Computed values

DFT-r2SCAN run on B1 plutonium monoantimonide, +2.25% (001) biaxial strain, out-of-plane dimension fixed finished: DOS near E_F (about ±0.2 eV) = 1.356 states/eV per atom, avg. Fermi velocity v_F = 1.525 10⁵ m/s, spin polarization near E_F = 97.77 %, maximum atom-resolved spin moment = 4.956 μ_B, strain-induced change in total energy = -10.62 meV atom⁻¹, avg. in-plane stress (+ = tension) = 2.890 GPa; vs lab value: unstrained PuSb (Fm-3m): ordered moment 0.63 μB (for Pu)
DFT-r2SCAN run on Sr8Pd5Au [I-4] finished: (ρλ)_max (worst transport axis) = 33.0 ×10⁻¹⁶ Ω m²
DFT-r2SCAN run on Sr₆SnO₈ [Fm-3m] finished: specific heat (300 K) = 0.426 J/g·K
DFT-r2SCAN run on YPd [Cmcm] finished: interband imaginary permittivity ε″ at 0.5 eV = 20, interband imaginary permittivity ε″ at 0.75 eV = 30, interband imaginary permittivity ε″ at 1 eV = 25, interband imaginary permittivity ε″ at 1.25 eV = 20, interband imaginary permittivity ε″ at 1.5 eV = 18, interband imaginary permittivity ε″ at 2 eV = 14
DFT-r2SCAN run on hashemite (barium chromate), (210) face, O termination above O and BaCrO₂, from the bulk band edges finished: surface EA = 4.77 eV
DFT-r2SCAN run on YGa₂Al [Cmcm] finished: Y 4d electron count per atom (filled states) = 2.2, DOS-weighted average of E − E_F over occupied Y 4d states = -2.51 eV, Ga 4s electron count per atom (filled states) = 1.0, DOS-weighted average of E − E_F over occupied Ga 4s states = -6.92 eV, Ga 4p electron count per atom (filled states) = 2.2, DOS-weighted average of E − E_F over occupied Ga 4p states = -3.54 eV
DFT-r2SCAN run on La₅Au [Cm] finished: average Bader volume of La = 34.7 Å^3, average Bader volume of Au = 34.4 Å^3
DFT-r2SCAN run on Ti₃CrIr₂ [P4/mmm] finished: CIELAB lightness L* = 79, CIELAB a* = 0.00, color parameter b* = 2, C* = 2